DFT results

1. Sr<sub>3</sub>Co<sub>2</sub>O<sub>6</sub> (I4/mmm): PET-OMat-S (machine-learned potential) minimum optical phonon frequency ω<sub>min</sub> at the Γ point (imaginary modes negative) 77.69 1/cm
2. SnRuGe (F-43m): GGA-PBEsol minimum optical phonon frequency ω<sub>min</sub> at the Γ point (imaginary modes negative) 130.8 1/cm
3. MoCr2Al (Fm-3m): PET-OMat-S (machine-learned potential) minimum optical phonon frequency ω<sub>min</sub> at the Γ point (imaginary modes negative) 203.8 1/cm
4. cubic TiAl<sub>3</sub>, uniaxial strain ε = +1% along [110]: LDA minimum optical phonon frequency ω<sub>min</sub> at the Γ point (imaginary modes negative) 261.4 1/cm
5. PbO<sub>2</sub> (I4<sub>1</sub>/amd), under biaxial strain of -1.5% in the (100) plane: PET-MAD-S 1.6 (machine-learned potential) minimum optical phonon frequency ω<sub>min</sub> at the Γ point (imaginary modes negative) 91.29 1/cm
6. TaW<sub>3</sub>Mo<sub>4</sub> (Pmmm), under biaxial strain of +0.75% in the (100) plane: GGA-PBEsol minimum optical phonon frequency ω<sub>min</sub> at the Γ point (imaginary modes negative) 98.68 1/cm
7. NbPt<sub>2</sub> (I4/mmm): PET-OMat-S (machine-learned potential) minimum optical phonon frequency ω<sub>min</sub> at the Γ point (imaginary modes negative) 103.6 1/cm
8. Pd4S (P-421c), +2.4% uniaxial strain along [100]: r²SCAN minimum optical phonon frequency ω<sub>min</sub> at the Γ point (imaginary modes negative) 55.70 1/cm
9. SnSi<sub>2</sub>Ge<sub>3</sub> (P3m1): r²SCAN minimum optical phonon frequency ω<sub>min</sub> at the Γ point (imaginary modes negative) 37.38 1/cm
10. HfNbSe<sub>4</sub> (P-3m1): rVV10 minimum optical phonon frequency ω<sub>min</sub> at the Γ point (imaginary modes negative) 17.02 1/cm
11. Ba<sub>4</sub>N<sub>2</sub>HCl (R-3m), with the lattice vectors of Sr<sub>4</sub>N<sub>2</sub>HCl: HSE06 minimum optical phonon frequency ω<sub>min</sub> at the Γ point (imaginary modes negative) 39.89 1/cm
12. CdSbO<sub>2</sub>I (P2<sub>1</sub>/m): AM05 minimum optical phonon frequency ω<sub>min</sub> at the Γ point (imaginary modes negative) 50.99 1/cm